Calculated properties

r2SCAN+rVV10 gives ScBiO4 (No. 65) a volume of the conventional unit cell of 153.4 Å³, a number of formula units Z of 2 and a volume per atom of 12.78 Å³.